DFT results

crystal  space group  system  method  remark  result
monolayer MoSSe (Se side down) on Co(10-10)  -  -  r²SCAN+rVV10 with HSE06 band edges  this method failed a lab check: a barrier's change between two contacts, against spectra  Schottky barrier height for electrons 0.795 eV; Schottky barrier height for holes 1.15 eV
Hf$_{3}$NbAl$_{2}$  P$\bar{3}$m1  (10$\bar{1}$0) surface plane, 8.3-Å-thick slab  vdW-DF-cx  -  work function 3.5 eV
La8Ir4Pd  I4/mcm  -  DFT-r2SCAN  -  net magnetization 0.0 Bohr magnetons per atom
BaYCuTe3  Cmcm  Ba vacancy, in the growth that favours it most  r²SCAN+rVV10 with HSE06 band edges  -  formation energy with the Fermi level at midgap 0.24 eV
W$_{2}$MoS$_{6}$  P3m1  holes  HSE06 + spin-orbit coupling  -  Seebeck coefficient S at T = 900 K and doping concentration 1e+18 cm⁻³ 593 μV/K; Seebeck coefficient S at T = 900 K and doping concentration 1e+19 cm⁻³ 396 μV/K; Seebeck coefficient S at T = 900 K and doping concentration 1e+20 cm⁻³ 209 μV/K; Seebeck coefficient S at T = 900 K and doping concentration 1e+21 cm⁻³ 85 μV/K
BaCaAs$_{2}$  P$\bar{6}$m2  +1% strain applied along the [1$\bar{1}$00] axis  DFT-HSE06  -  theoretical lowest direct band-gap energy E$_{dir}$ 1.129 eV; strain energy 0.598 meV atom⁻¹; axial stress under uniaxial loading (tensile positive) 0.613 GPa
C$_{15}$H$_{18}$ClF$_{2}$NO  C2  -  r²SCAN+rVV10  -  average partial charge on carbon by Bader partitioning 0.18 e; average partial charge on hydrogen by Bader partitioning 0.09 e; average partial charge on oxygen by Bader partitioning -1.11 e; average partial charge on nitrogen by Bader partitioning -1.07 e; average partial charge on chlorine by Bader partitioning -0.77 e; average partial charge on fluorine by Bader partitioning -0.68 e
Ca$_{2}$Ir$_{2}$In  Immm  -  DFT-r2SCAN  -  ΔH$_{f}$ -0.6 eV atom⁻¹
cubic rubidium trichloromanganate  -  -  r²SCAN+U  -  DOS effective mass m$_{d}$* of the conduction band 2.0 m0; N$_{C}$ (300 K) 7e+19 cm⁻³; spacing of the two lowest conduction bands in the spin channel of the CBM 0.19 eV; effective mass of a hole (m*$_{h}$) 2.5 m0; density of states effective mass of holes 13 m0; 300 K effective density of valence-band states N$_{V}$ 1.1e+21 cm⁻³
Cu$_{4}$Al  P2$_{1}$3  -  DFT-r2SCAN  -  incompressibility 146 GPa
a-Se$_{78}$Ge$_{10}$Te$_{7}$P$_{5}$  -  -  r²SCAN+rVV10  a learned potential made the glass; its conductivities tend to be high  glass-limit thermal conductivity at 300 K from Cahill's formula 0.24 W/(m K); κ$_{min}$ (Cahill-Pohl, high-T limit) 0.25 W/(m K); longitudinal elastic wave speed 2.07 km s⁻¹; S-wave velocity 1.13 km s⁻¹
La$_{2}$MgS$_{4}$  Fd$\bar{3}$m  -  DFT-HSE06  -  theoretical E$_{gap}$ 2.5 eV
Ni$_{5}$AgCu$_{4}$Sn$_{2}$  Cm  -  DFT-HSE06  -  volume per atom 13 Å3/atom
Tl3SbBr6  P42/m  -  r²SCAN+rVV10  -  in-plane electron effective mass m*$_{ab}$ 0.71 m0; electron m* (∥ c) 0.46 m0
BeIBr  Ima2  -  r²SCAN+rVV10  -  hull distance 13 meV atom⁻¹; cohesive energy (E$_{coh}$) 3.15 eV atom⁻¹; calculated density 3.90 g/cm3; SOC-corrected formation energy -0.868 eV atom⁻¹
CaPt5Ga2  Immm  -  DFT-r2SCAN  -  V$_{zz}$(Ca) 1.56 ×10²¹ V/m²; η$_{Q}$(Ca) 0.18; size of the Ca NMR quadrupolar coupling C$_{Q}$ 1.54 MHz; highest-frequency Ca NQR line 0.329 MHz; V$_{zz}$(Ga) -6.88 ×10²¹ V/m²; η$_{Q}$(Ga) 0.93